Calculated properties

Q: What does r²SCAN+U and HSE06 give for AlFeF₅ in Immm, no. 71?
A: The highest polar longitudinal frequency is 787 cm-1.

Task: estimate the r²SCAN and r²SCAN+rVV10 result for K2TiS3 in C2/c.
Answer: highest polar longitudinal frequency 501 cm-1

Task: estimate the r²SCAN+U and HSE06 result for GeVO₅P in P1̄, no. 2.
Answer: highest polar longitudinal frequency 1189 cm-1

Q: What does r²SCAN give for SrMg2Al2N4 in Cm?
A: The highest polar longitudinal frequency is 815 cm-1.

Task: estimate the r²SCAN and r²SCAN+rVV10 result for SnAgLa₃Se₇ in P6₃, no. 173.
Answer: highest polar longitudinal frequency 270 cm-1

Q: What does r²SCAN give for Tm₂SrO₄ in Pnma, no. 62?
A: The highest polar longitudinal frequency is 630 cm-1.

Task: estimate the PBEsol+U result for Cu₂PO₄ in P1̄, no. 2.
Answer: highest polar longitudinal frequency 1170 cm-1

Task: estimate the r²SCAN+rVV10 and HSE06 result for Mn₃Cs₂S₄ in Ibam, no. 72.
Answer: highest polar longitudinal frequency 337 cm-1

Task: estimate the PBEsol+U result for Ce3CoAlS7 in P63.
Answer: highest polar longitudinal frequency 482 cm-1

Task: estimate the r²SCAN and r²SCAN+rVV10 result for GeS in P21/m.
Answer: highest polar longitudinal frequency 313 cm-1

Q: What does r²SCAN give for PtP₂O₆ in Pmna, no. 53?
A: The highest polar longitudinal frequency is 1285 cm-1.

Task: estimate the r²SCAN+U and r²SCAN+U+rVV10 result for C4H14N2O10Te2V2 in P-1.
Answer: highest polar longitudinal frequency 3372 cm-1

Q: What does r²SCAN give for strontium nitrate (Sr(NO₃)₂) in Fdd2, no. 43?
A: The highest polar longitudinal frequency is 1546 cm-1.

Task: estimate the r²SCAN result for β-Y₂NCl₃.
Answer: highest polar longitudinal frequency 608 cm-1

Q: What does r²SCAN give for Cr₂ScAgO₈ in I4̄m2, no. 119?
A: The highest polar longitudinal frequency is 967 cm-1.

Task: estimate the r²SCAN+U and HSE06 result for MnIn2F6 in P-1.
Answer: highest polar longitudinal frequency 547 cm-1

Q: What does r²SCAN+U+rVV10 and HSE06 give for cesium nickel chloride (CsNiCl₃) in P6₃/mmc, no. 194?
A: The highest polar longitudinal frequency is 281 cm-1.

Task: estimate the r²SCAN result for Al₂Si₂O₇ in C2/m, no. 12.
Answer: highest polar longitudinal frequency 1354 cm-1

Q: What does r²SCAN give for ZrSi2O6 in C2/c?
A: The highest polar longitudinal frequency is 1186 cm-1.

Task: estimate the r²SCAN and r²SCAN+rVV10 result for Sr4Bi2O in P21/m.
Answer: highest polar longitudinal frequency 437 cm-1

Task: estimate the r²SCAN result for zirconium germanate (ZrGeO₄) in I4₁/amd, no. 141.
Answer: highest polar longitudinal frequency 897 cm-1

Task: estimate the r²SCAN result for Sn3PS4F3 in R3.
Answer: highest polar longitudinal frequency 561 cm-1

Task: estimate the r²SCAN result for TiRhBi in F-43m.
Answer: highest polar longitudinal frequency 251 cm-1

Task: estimate the r²SCAN and r²SCAN+rVV10 result for SnBa₄Te₅ in I4, no. 79.
Answer: highest polar longitudinal frequency 145 cm-1

Task: estimate the r²SCAN+U and HSE06 result for TaFeBa₄O₈ in Cmmm, no. 65.
Answer: highest polar longitudinal frequency 637 cm-1

Task: estimate the r²SCAN and HSE06 result for PdGd₂BaO₅ in P4/mbm, no. 127.
Answer: highest polar longitudinal frequency 707 cm-1

Task: estimate the r²SCAN result for silver arsenate (Ag₃AsO₄) in C2/c, no. 15.
Answer: highest polar longitudinal frequency 810 cm-1

Q: What does r²SCAN+U and HSE06 give for MnSr₂Ge₂O₇ melilite?
A: The highest polar longitudinal frequency is 867 cm-1.

Task: estimate the r²SCAN and HSE06 result for potassium copper fluoride (KCuF₃) in P4/mbm, no. 127.
Answer: highest polar longitudinal frequency 565 cm-1

Task: estimate the r²SCAN result for KGaH4 in Pnma.
Answer: highest polar longitudinal frequency 1904 cm-1

Task: estimate the r²SCAN result for LiHF2 in R-3m.
Answer: highest polar longitudinal frequency 2314 cm-1

Q: What does r²SCAN and r²SCAN+rVV10 give for BiAs2S4 in P1?
A: The highest polar longitudinal frequency is 397 cm-1.